DFT results

Q: What does vdW-DF-cx give for CuTi (space group P-6m2)?
A: The unit-cell volume (2 atoms) is 27.72 Å³ and the volume per atom is 13.86 Å³.

Task: estimate the r2SCAN+D3(BJ)-ATM result for HfKLaO6Ti (space group F-43m).
Answer: unit cell volume 510.1 Å³, number of atoms in the cell 40 and volume per atom 12.75 Å³